First-principles data

Q: What does DFT (r2SCAN) give for Ni6Au2Sn4BiSb [P1]?
A: The conventional cell volume (Z = 1) is 247.0 Å³ and the volume per atom is 17.64 Å³.

Q: What does MACE-MPA-0 (machine-learned potential) give for In7NAs3Sb3 [#160]?
A: The conventional cell volume (hexagonal axes) is 1271 Å³ and the number of atoms in the cell is 42.